DFT results

MnSb2F12 (P-1) was studied in r2SCAN+U+rVV10, where its exfoliation energy normalised by in-plane area equals 17.7 meV/Å^2, its exfoliation energy equals 29 meV per atom, its ionization potential (IP) of the isolated layer equals 9.26 eV and its χ (monolayer) equals 5.50 eV. AuSO₄ (Pbca) was studied in r2SCAN+rVV10, where its exfoliation energy normalised by in-plane area equals 23.8 meV/Å^2, its exfoliation energy equals 69 meV per atom and its ionization potential (IP) of the isolated layer equals 8.90 eV. Within r2SCAN+U+rVV10, WFeCl₅ (C2/c) is found to have an exfoliation energy normalised by in-plane area of 13.1 meV/Å^2, an exfoliation energy of 52 meV per atom and an ionization potential (IP) of the isolated layer of 6.92 eV. Within r2SCAN+rVV10, BiSbF₈ (P2₁/m) is found to have an exfoliation energy normalised by in-plane area of 25.1 meV/Å^2, an exfoliation energy of 59 meV per atom and an ionization potential (IP) of the isolated layer of 9.73 eV. Within r2SCAN+rVV10, Nb₅Se₈ (C2/m) is found to have an exfoliation energy normalised by in-plane area of 27.5 meV/Å^2, an exfoliation energy of 44 meV per atom, a N(EF) of the monolayer of 0.35 per eV per atom, a single-layer work function Φ of 5.72 eV and a geometric thickness of one layer (without vdW radii) of 10.07 Å. NiS₂ (R3̄m) was studied in r2SCAN+rVV10, where its exfoliation energy normalised by in-plane area equals 14.2 meV/Å^2, its exfoliation energy equals 45 meV per atom, its exfoliation energy for a more favorable stacking order equals 22.5 meV/Å^2 and its ionization potential (IP) of the isolated layer equals 5.98 eV. CdCaSbI (R3̄m) was studied in r2SCAN+rVV10, where its exfoliation energy normalised by in-plane area equals 11.2 meV/Å^2, its exfoliation energy equals 26 meV per atom, its ionization potential (IP) of the isolated layer equals 5.03 eV and its χ (monolayer) equals 3.90 eV. hexagonal GaTe was studied in r2SCAN+D3, where its exfoliation energy normalised by in-plane area equals 15.5 meV/Å^2. La4CoN (C2/m) was studied in r2SCAN+rVV10, where its exfoliation energy normalised by in-plane area equals 71.4 meV/Å^2, its exfoliation energy equals 310 meV per atom, its N(EF) of the monolayer equals 0.88 per eV per atom, its single-layer work function Φ equals 3.07 eV and its net magnetic moment of the monolayer equals 1.39 μB per formula unit. ZrS₂ (P6₃/mmc) was studied in r2SCAN+rVV10, where its exfoliation energy normalised by in-plane area equals 11.3 meV/Å^2, its exfoliation energy equals 44 meV per atom, its exfoliation energy for a more favorable stacking order equals 16.8 meV/Å^2 and its ionization potential (IP) of the isolated layer equals 6.79 eV. Ni12GaTe20Br3 (P-3m1) was studied in r2SCAN+rVV10, where its exfoliation energy normalised by in-plane area equals 8.8 meV/Å^2.